DFT results

## D03-ordered triiron aluminide, neutral interstitial H, 32-atom cell, Al-rich
DFT-r2SCAN results
formation enthalpy: 0.4 eV

## Ba₂YScO₅ (barium yttrium scandium oxide) (Cmc2₁)
DFT-HSE06 results
computed direct band gap: 4.72 eV
computed electronic band gap Eg with SOC included: 4.67 eV